Simulation summary

compound; symmetry; functional; result
Y3Co2Al5; P4/mbm; r2SCAN; "Fermi-level DOS projected onto Y 4d orbitals (per eV per Y atom) 0.72; Fermi-level DOS projected onto Co 3d orbitals (per eV per Co atom) 0.87; Fermi-level DOS projected onto Al 3p orbitals (per eV per Al atom) 0.31"
Mn4Ni4GeSi3; Pm; r2SCAN; "Fermi-level DOS projected onto Mn 3d orbitals (per eV per Mn atom) 0.41; Fermi-level DOS projected onto Ni 3d orbitals (per eV per Ni atom) 0.22; Fermi-level DOS projected onto Ge 4s orbitals (per eV per Ge atom) 0.023; Fermi-level DOS projected onto Ge 4p orbitals (per eV per Ge atom) 0.17; Fermi-level DOS projected onto Si 3p orbitals (per eV per Si atom) 0.17"
Y5GaS5; C2/m; r2SCAN; "Fermi-level DOS projected onto Y 4d orbitals (per eV per Y atom) 0.15; Fermi-level DOS projected onto Ga 4s orbitals (per eV per Ga atom) 0.001; Fermi-level DOS projected onto Ga 4p orbitals (per eV per Ga atom) 0.44; Fermi-level DOS projected onto S 3p orbitals (per eV per S atom) 0.032"
Pr5NiPb3; P6_3/mcm; r2SCAN; "Fermi-level DOS projected onto Pr 5d orbitals (per eV per Pr atom) 1.06; Fermi-level DOS projected onto Ni 3d orbitals (per eV per Ni atom) 0.43; Fermi-level DOS projected onto Pb 6s orbitals (per eV per Pb atom) 0.014; Fermi-level DOS projected onto Pb 6p orbitals (per eV per Pb atom) 0.25"
Ba2Au5Bi3; Ibam; r2SCAN+rVV10; "Fermi-level DOS projected onto Ba 5d orbitals (per eV per Ba atom) 0.31; Fermi-level DOS projected onto Au 5d orbitals (per eV per Au atom) 0.076; Fermi-level DOS projected onto Bi 6s orbitals (per eV per Bi atom) 0.031; Fermi-level DOS projected onto Bi 6p orbitals (per eV per Bi atom) 0.42"
Rb3Au7; Cmmm; r2SCAN; Fermi-level DOS projected onto Au 5d orbitals (per eV per Au atom) 0.056
Y3Au4Al2; C2/m; r2SCAN; "Fermi-level DOS projected onto Y 4d orbitals (per eV per Y atom) 0.69; Fermi-level DOS projected onto Au 5d orbitals (per eV per Au atom) 0.069; Fermi-level DOS projected onto Al 3p orbitals (per eV per Al atom) 0.45"
Li2AuGe; F-43m; r2SCAN; "Fermi-level DOS projected onto Au 5d orbitals (per eV per Au atom) 0.12; Fermi-level DOS projected onto Ge 4s orbitals (per eV per Ge atom) 0.036; Fermi-level DOS projected onto Ge 4p orbitals (per eV per Ge atom) 0.65"
Y3InO; P63/mmc; r2SCAN; "Fermi-level DOS projected onto Y 4d orbitals (per eV per Y atom) 0.69; Fermi-level DOS projected onto In 5s orbitals (per eV per In atom) 0.020; Fermi-level DOS projected onto In 5p orbitals (per eV per In atom) 0.13; Fermi-level DOS projected onto O 2p orbitals (per eV per O atom) 0.059"
Sc2MnRu5Si2; P4/mbm; r2SCAN; "Fermi-level DOS projected onto Sc 3d orbitals (per eV per Sc atom) 0.31; Fermi-level DOS projected onto Mn 3d orbitals (per eV per Mn atom) 0.41; Fermi-level DOS projected onto Ru 4d orbitals (per eV per Ru atom) 0.86; Fermi-level DOS projected onto Si 3p orbitals (per eV per Si atom) 0.15"
ScMg2Zn9; R-3m; r2SCAN; "Fermi-level DOS projected onto Sc 3d orbitals (per eV per Sc atom) 1.30; Fermi-level DOS projected onto Zn 3d orbitals (per eV per Zn atom) 0.009"
Ca7InN4; Pbam; r2SCAN; "Fermi-level DOS projected onto Ca 3d orbitals (per eV per Ca atom) 0.046; Fermi-level DOS projected onto In 5s orbitals (per eV per In atom) 0.058; Fermi-level DOS projected onto In 5p orbitals (per eV per In atom) 0.71; Fermi-level DOS projected onto N 2p orbitals (per eV per N atom) 0.037"
BaCa3Pt; P-1; r2SCAN+rVV10; "Fermi-level DOS projected onto Ba 5d orbitals (per eV per Ba atom) 1.08; Fermi-level DOS projected onto Ca 3d orbitals (per eV per Ca atom) 0.41; Fermi-level DOS projected onto Pt 5d orbitals (per eV per Pt atom) 0.047"
Hf2Ir3Al9; Cmcm; r2SCAN; "Fermi-level DOS projected onto Hf 5d orbitals (per eV per Hf atom) 0.30; Fermi-level DOS projected onto Ir 5d orbitals (per eV per Ir atom) 0.064; Fermi-level DOS projected onto Al 3p orbitals (per eV per Al atom) 0.034"
Hf6RuZn; I4/mmm; r2SCAN; "Fermi-level DOS projected onto Hf 5d orbitals (per eV per Hf atom) 0.68; Fermi-level DOS projected onto Ru 4d orbitals (per eV per Ru atom) 0.36; Fermi-level DOS projected onto Zn 3d orbitals (per eV per Zn atom) 0.008"
VTeSe4; C2/m; r2SCAN+rVV10; "Fermi-level DOS projected onto V 3d orbitals (per eV per V atom) 0.46; Fermi-level DOS projected onto Te 5s orbitals (per eV per Te atom) 0.050; Fermi-level DOS projected onto Te 5p orbitals (per eV per Te atom) 0.014; Fermi-level DOS projected onto Se 4p orbitals (per eV per Se atom) 0.13"
KAgHgBr5; C2/c; r2SCAN+rVV10; "Fermi-level DOS projected onto Ag 4d orbitals (per eV per Ag atom) 0.42; Fermi-level DOS projected onto Hg 5d orbitals (per eV per Hg atom) 0.036; Fermi-level DOS projected onto Br 4p orbitals (per eV per Br atom) 0.26"
Ca3Rh2Ga3; Pnma; r2SCAN; "Fermi-level DOS projected onto Ca 3d orbitals (per eV per Ca atom) 0.33; Fermi-level DOS projected onto Rh 4d orbitals (per eV per Rh atom) 0.43; Fermi-level DOS projected onto Ga 4s orbitals (per eV per Ga atom) 0.030; Fermi-level DOS projected onto Ga 4p orbitals (per eV per Ga atom) 0.57"
TaNb12Sn3; Pmmm; r2SCAN; "Fermi-level DOS projected onto Ta 5d orbitals (per eV per Ta atom) 0.56; Fermi-level DOS projected onto Nb 4d orbitals (per eV per Nb atom) 1.13; Fermi-level DOS projected onto Sn 5s orbitals (per eV per Sn atom) 0.026; Fermi-level DOS projected onto Sn 5p orbitals (per eV per Sn atom) 0.18"
SrAg5Ga7; Imm2; r2SCAN; "Fermi-level DOS projected onto Sr 4d orbitals (per eV per Sr atom) 0.37; Fermi-level DOS projected onto Ag 4d orbitals (per eV per Ag atom) 0.054; Fermi-level DOS projected onto Ga 4s orbitals (per eV per Ga atom) 0.086; Fermi-level DOS projected onto Ga 4p orbitals (per eV per Ga atom) 0.27"
Sr3Ni2Ge4; C2/m; r2SCAN; "Fermi-level DOS projected onto Sr 4d orbitals (per eV per Sr atom) 0.26; Fermi-level DOS projected onto Ni 3d orbitals (per eV per Ni atom) 0.51; Fermi-level DOS projected onto Ge 4s orbitals (per eV per Ge atom) 0.026; Fermi-level DOS projected onto Ge 4p orbitals (per eV per Ge atom) 0.33"
KCu2MnCl6; C2/c; r2SCAN+U+rVV10; "Fermi-level DOS projected onto Cu 3d orbitals (per eV per Cu atom) 2.21; Fermi-level DOS projected onto Mn 3d orbitals (per eV per Mn atom) 0.099; Fermi-level DOS projected onto Cl 3p orbitals (per eV per Cl atom) 0.34"
LaYNi4In2; Pmm2; r2SCAN; "Fermi-level DOS projected onto La 5d orbitals (per eV per La atom) 0.46; Fermi-level DOS projected onto La 4f orbitals (per eV per La atom) 0.058; Fermi-level DOS projected onto Y 4d orbitals (per eV per Y atom) 0.38; Fermi-level DOS projected onto Ni 3d orbitals (per eV per Ni atom) 0.43; Fermi-level DOS projected onto In 5s orbitals (per eV per In atom) 0.038; Fermi-level DOS projected onto In 5p orbitals (per eV per In atom) 0.32"
Ca5Pd; Pnma; r2SCAN; "Fermi-level DOS projected onto Ca 3d orbitals (per eV per Ca atom) 0.56; Fermi-level DOS projected onto Pd 4d orbitals (per eV per Pd atom) 0.071"
YCu2Ga3; P6/mmm; r2SCAN; "Fermi-level DOS projected onto Y 4d orbitals (per eV per Y atom) 0.55; Fermi-level DOS projected onto Cu 3d orbitals (per eV per Cu atom) 0.073; Fermi-level DOS projected onto Ga 4s orbitals (per eV per Ga atom) 0.061; Fermi-level DOS projected onto Ga 4p orbitals (per eV per Ga atom) 0.17"
Hf2TaB6; P6/mmm; r2SCAN; "Fermi-level DOS projected onto Hf 5d orbitals (per eV per Hf atom) 0.33; Fermi-level DOS projected onto Ta 5d orbitals (per eV per Ta atom) 0.53; Fermi-level DOS projected onto B 2p orbitals (per eV per B atom) 0.076"
Ba5Ga5Ge; P-6m2; r2SCAN; "Fermi-level DOS projected onto Ba 5d orbitals (per eV per Ba atom) 0.39; Fermi-level DOS projected onto Ga 4s orbitals (per eV per Ga atom) 0.019; Fermi-level DOS projected onto Ga 4p orbitals (per eV per Ga atom) 0.44; Fermi-level DOS projected onto Ge 4s orbitals (per eV per Ge atom) 0.005; Fermi-level DOS projected onto Ge 4p orbitals (per eV per Ge atom) 0.33"
MgRhPdGe; F-43m; r2SCAN; "Fermi-level DOS projected onto Rh 4d orbitals (per eV per Rh atom) 1.09; Fermi-level DOS projected onto Pd 4d orbitals (per eV per Pd atom) 0.43; Fermi-level DOS projected onto Ge 4s orbitals (per eV per Ge atom) 0.089; Fermi-level DOS projected onto Ge 4p orbitals (per eV per Ge atom) 0.63"
Mg3Cu2; P4/mbm; r2SCAN; Fermi-level DOS projected onto Cu 3d orbitals (per eV per Cu atom) 0.041
BaRhIn2; Cmcm; r2SCAN; "Fermi-level DOS projected onto Ba 5d orbitals (per eV per Ba atom) 0.30; Fermi-level DOS projected onto Rh 4d orbitals (per eV per Rh atom) 0.45; Fermi-level DOS projected onto In 5s orbitals (per eV per In atom) 0.044; Fermi-level DOS projected onto In 5p orbitals (per eV per In atom) 0.42"
Hf2MnIr; P4/mmm; r2SCAN; "Fermi-level DOS projected onto Hf 5d orbitals (per eV per Hf atom) 0.13; Fermi-level DOS projected onto Mn 3d orbitals (per eV per Mn atom) 0.11; Fermi-level DOS projected onto Ir 5d orbitals (per eV per Ir atom) 0.38"
La5CoIn2; Pbam; r2SCAN; "Fermi-level DOS projected onto La 5d orbitals (per eV per La atom) 0.84; Fermi-level DOS projected onto La 4f orbitals (per eV per La atom) 0.088; Fermi-level DOS projected onto Co 3d orbitals (per eV per Co atom) 0.31; Fermi-level DOS projected onto In 5s orbitals (per eV per In atom) 0.016; Fermi-level DOS projected onto In 5p orbitals (per eV per In atom) 0.74"